Simulation summary

According to r2SCAN meta-GGA, Co2RuIr2 [P-3m1] has a V_zz at the Co nucleus of -2.00 ×10²¹ V/m², a Co quadrupolar asymmetry parameter η_Q of 0.00, an absolute value of the nuclear quadrupole coupling constant of cobalt of 20.3 MHz, a max. NQR freq. (Co) of 4.36 MHz and a Ru quadrupolar asymmetry parameter η_Q of 0.00. At the PET-OMat-S (machine-learned potential) level, Ag2ZnSiS4 [I-4] (+1.6% uniaxial strain along [110], other dimensions held) (remark: without LO-TO splitting) shows an ω_max(Γ) of 465 cm⁻¹. At the HSE06 + spin-orbit coupling level, Ag2CdGeTeSe3 [Cm] shows a Seebeck coefficient S of the undoped material at 600 K of -361 μV K⁻¹ and a Seebeck coefficient S of the undoped material at 900 K of -248 μV K⁻¹. At the MACE-MPA-0 (machine-learned potential) level, SrMgNiGa [R3m] shows an enthalpy of formation of -0.2 eV atom⁻¹.